{"formula": "tetragonal Sr₂GaTaO₆ (strontium gallium tantalate)", "sg": "I4/m", "case": "(001) facet", "xc": "band alignment in G0W0 (on r2SCAN's bands)", "remark": "from the mean of two faces 2.2 eV apart; about 1.9 eV more on a face of like energy", "surface ionisation energy by G0W0 at the most stable face [eV]": 6.60, "surface electron affinity by G0W0 at the most stable face [eV]": 0.24}